{"formula": "tetragonal Zr2Si(001)/cubic NaF(100)", "xc": "r²SCAN+rVV10", "minimum interfacial distance [Å]": 2.33, "interfacial dipole energy [eV]": 3.11}
{"formula": "hexagonal MgB2(0001)/tetragonal Cu2HgSiTe4(103)", "xc": "r²SCAN+rVV10", "minimum interfacial distance [Å]": 2.16, "interfacial dipole energy [eV]": 1.49}
{"formula": "cubic VRh3(110)/orthorhombic YScO3(100)", "xc": "r²SCAN+rVV10", "minimum interfacial distance [Å]": 1.81, "interfacial dipole energy [eV]": 0.99}
{"formula": "tetragonal TaP(001)/orthorhombic GeSe(100)", "xc": "r²SCAN+rVV10", "minimum interfacial distance [Å]": 2.59}
{"formula": "Cmcm CaAg(111) on F-43m AlSb(110)", "xc": "r²SCAN+rVV10", "minimum interfacial distance [Å]": 2.56, "interfacial dipole energy [eV]": -1.14}
{"formula": "tetragonal TaP(001)/tetragonal Pd4Se(001)", "xc": "r²SCAN+rVV10", "minimum interfacial distance [Å]": 2.44, "ΔΦ (film relative to the substrate) [eV]": -0.248}
{"formula": "hexagonal NbGe2(10-10)/tetragonal CaHI(001)", "xc": "r²SCAN+rVV10", "minimum interfacial distance [Å]": 3.07, "interfacial dipole energy [eV]": 0.399}
{"formula": "hexagonal MoC(10-10)/orthorhombic Zn2SnO4(010) [spinel (110)]", "xc": "r²SCAN+rVV10", "minimum interfacial distance [Å]": 1.37, "interfacial dipole energy [eV]": 0.876}
{"formula": "I4/mmm TaNi2(001) on R3m Sb2TeSe2(0001)", "xc": "r²SCAN+rVV10", "minimum interfacial distance [Å]": 2.42}
{"formula": "hexagonal TaSi2(10-10)/cubic AlAs(110)", "xc": "r²SCAN+rVV10", "minimum interfacial distance [Å]": 2.46, "interfacial dipole energy [eV]": -0.934}
{"formula": "cubic VRh3(110)/monoclinic La2Si2O7(011)", "xc": "r²SCAN+rVV10", "minimum interfacial distance [Å]": 1.90, "interfacial dipole energy [eV]": 3.01}
{"formula": "Im-3m W(110) on P21/c LaVO4(011)", "xc": "r²SCAN+rVV10", "minimum interfacial distance [Å]": 2.06, "interfacial dipole energy [eV]": 1.17}